DFT results

DFT (LDA) gives SnGaZn5 (space group P4/mmm) a unit cell volume (Z = 1) of 118.1 Å³.